DFT results

amorphous GeSeS (atomic ratio Ge:Se:S = 27:14:59) / r2SCAN with HSE06's shift (remark: a learned potential made the glass) / refractive index at 1550 nm: 2.157
C$_{10}$H$_8$CdN$_2$O$_2$S$_2$ [P2$_1$/c] / HSE06 / calculated energy band gap: 3.54 eV